Computed values

Pd5Al3 in Pbam, orthorhombic | r2SCAN | unit cell volume (16 atoms) 228.5 Å³
Au6Ag5Ge in C2/m, monoclinic | r2SCAN | unit cell volume 418.7 Å³ | number of formula units Z 2 | volume per atom 17.45 Å³
Al2B3N5 in R3m, rhombohedral | PBEsol | unit cell volume (hexagonal axes, Z = 3) 230.2 Å³
CaGa2 in P6_3/mmc, hexagonal | MACE-MPA-0 (machine-learned potential) | unit cell volume (Z = 2) 127.1 Å³ | volume per atom 21.19 Å³
HfNb3O6 in R-3, rhombohedral | PBEsol | unit cell volume (hexagonal axes, Z = 6) 824.4 Å³
Sc3Mn4Fe14In4Sn14 in Amm2, orthorhombic | r2SCAN | unit cell volume 1359 Å³ | number of atoms in the cell 78
Cd6SeS5 in P-62m | PBEsol | unit cell volume (Z = 1) 245.2 Å³
Cs2YInI6 in P4/mmm, tetragonal | r2SCAN | unit cell volume (Z = 1) 503.2 Å³
LuKF4 in P4/mmm, tetragonal | PBEsol | unit cell volume (Z = 1) 87.64 Å³
NdBiAl2O6 in R3, rhombohedral | r2SCAN+rVV10 | unit cell volume (hexagonal axes, 30 atoms) 319.8 Å³ | volume per atom 10.66 Å³
cubic Laves phase PrPt2 | optB88-vdW | unit cell volume (Z = 8) 481.2 Å³
Na2GaH5 in P4/mmm | SCAN | unit cell volume (8 atoms) 97.30 Å³
AgHg2AlTe4 in I-42m, tetragonal | r2SCAN+rVV10 | unit cell volume 518.9 Å³ | number of atoms in the cell 16 | volume per atom 32.43 Å³
Ir6ZnAl5 in P4/mmm, tetragonal | r2SCAN | unit cell volume 160.9 Å³ | number of atoms in the cell 12 | volume per atom 13.41 Å³
YBiSe2 in R-3m | r2SCAN+rVV10 | unit cell volume (hexagonal axes) 369.0 Å³ | number of atoms in the cell 12 | volume per atom 30.75 Å³
Bi6IrO12 in P-1, triclinic | r2SCAN | unit cell volume 282.0 Å³ | number of atoms in the cell 19 | volume per atom 14.84 Å³
YP in Fm-3m | r2SCAN | unit cell volume (Z = 4) 183.5 Å³
Hf2TiSe6 in Immm | PBE | unit cell volume (Z = 2) 408.1 Å³ | volume per atom 22.67 Å³
Ge4Si in C2/m, monoclinic | SevenNet-l3i5 (machine-learned potential) | unit cell volume 459.7 Å³ | number of formula units Z 4 | volume per atom 22.98 Å³
TaMo in C2/m, monoclinic | r2SCAN | unit cell volume (Z = 6) 200.6 Å³
Rb2NaOsO6 in Imm2, orthorhombic | r2SCAN | unit cell volume 307.8 Å³ | number of formula units Z 2 | volume per atom 15.39 Å³
ZrV2N3 in P-3m1 | optB88-vdW | unit cell volume (6 atoms) 59.56 Å³ | volume per atom 9.927 Å³
MoSbAs in Cmc2_1, orthorhombic | HSE06 | unit cell volume (12 atoms) 227.7 Å³
YNbN2 in R3m, rhombohedral | r2SCAN | unit cell volume (hexagonal axes) 148.2 Å³ | number of formula units Z 3 | volume per atom 12.35 Å³